Computed values

Calculations on a film of ZrN (100) [Fm-3m] on InGaO$_{3}$ (10-12) [P6$_{3}$/mmc] with r2SCAN+rVV10 (remark: this method failed a lab check: work of separation) yield an ideal work of separation of 2.74 J m-2.